Calculations on Cr1 Mg1 Ti2 in P4/mmm (lattice parameters set to MgTi2Mo values) with SevenNet-0 (machine-learned potential) (remark: doubtful: it relaxed to a cell whose proportions differ from the given one's by over 8%) yield a lowest zone-centre optic mode frequency (negative when imaginary) of 122.5 1/cm.
With r²SCAN with HSE06 band edges, we obtain for a Sc vacancy in Bi1 O4 Sc1 in Cmmm (in equilibrium with the host's decomposition products) a formation energy with the Fermi level at midgap of 4.80 eV.